crystal; space group; case; measured; theory; result
thortveitite-type In2Ge2O7; C2/m; -; band gap = 4.43 eV; CAM-B3LYP; "theoretical largest energy gap near the Fermi level 6.982 eV; theoretical energy gap between occupied and unoccupied states 6.982 eV"
Pd2Au3In3; No. 157; neutral Pd antisite on the In site, 24-site supercell; -; optB88-vdW; DOS within ~0.4 eV of EF 0.327 states/eV per atom